Ni4Ag (Immm); GAM; density of states N(E) averaged over approximately EF ± 0.4 eV 1.513 states/eV per atom; DOS spin polarization near EF -77.86 %; highest spin magnetic moment among all atomic sites 0.729 μB
Ti₆NbAl₅ (P2/m), at 12 GPa; BLYP; density of states N(E) averaged over approximately EF ± 0.4 eV 0.782 states/eV per atom
PuNiC₂ (Amm2); r²SCAN; density of states N(E) averaged over approximately EF ± 0.4 eV 0.834 states/eV per atom; DOS spin polarization near EF 63.35 %; highest spin magnetic moment among all atomic sites 4.681 μB
Sn₅Ge₄Pb₃ (Cm); HSEsol; density of states N(E) averaged over approximately EF ± 0.4 eV 0.099 states/eV per atom
Hf3Zr4N7 (C2/m), neutral Hf vacancy (site 2 of 2), 42-atom cell; PBEsol; density of states N(E) averaged over approximately EF ± 0.4 eV 0.288 states/eV per atom
Sc₆CoNi₃Zn₂ (I4mm); HISS (remark: doubtful: the cells may be in different spin or electronic states, so their differences needn't come from the stated change); density of states N(E) averaged over approximately EF ± 0.4 eV 0.447 states/eV per atom; Sc₃Co₂Zn–Sc₃Ni₂Zn mixing energy (P4/mmm endmembers as reference) 101.1 meV atom⁻¹
TiCu₇Al₅ (C2), Zn_Al (next to 6 Cu), 1 in 10; r2SCAN+D3(BJ)-ATM; density of states N(E) averaged over approximately EF ± 0.4 eV 0.349 states/eV per atom
WRuCo₂ (P4/mmm), Bᵢ⁰, 32-atom cell; r²SCAN; density of states N(E) averaged over approximately EF ± 0.4 eV 0.646 states/eV per atom; DOS spin polarization near EF -12.17 %; net spin magnetisation per cell 9.361 μB; highest spin magnetic moment among all atomic sites 0.893 μB